Calculations on Co3Si5 in No. 12 with r2SCAN meta-GGA yield an enthalpy of formation of -0.3 eV atom⁻¹. With r2SCAN meta-GGA, we obtain for Ta2Sr4O9 in No. 165 an incompressibility of 107 GPa. Calculations on Bi4Ge3O12 in I-43d with revPBE yield a theoretical minimum direct energy gap of 3.55 eV. As measured, it has a band gap of 4.1 eV (eulytite, 298 K, approximate value). Calculations on Fe9O14 in P-1 with r2SCANh yield a band gap calculated with the r2SCANh hybrid functional of 1.08 eV and an Eg,dir − Eg (r2SCANh) of 0.04 eV.